Within r2SCAN+U shifted to the HSE06 gap, trigonal LiNiAmF6 (P-31c) is found to have a static index of refraction (electronic only) of 1.52, an electronic contribution to the dielectric constant of 2.32, a refractive index at a wavelength of 589 nm of 1.53, a long-wavelength birefringence of 0.014, an optical birefringence at 589 nm of 0.015 and an Abbe's number of 71.
orthorhombic Ca2ZnP2 (Cmc21) was studied in r2SCAN, where its P_s equals 13.4 μC cm⁻², its upper bound on the polarization switching barrier equals 68.5 meV atom⁻¹, its polar double-well depth (upper bound) equals 68.5 meV atom⁻¹, its ideal polarisation reversal field (upper limit) equals 54.4 MV/cm and its energy difference ΔE (non-polar reference minus polar structure) equals 68.5 meV atom⁻¹.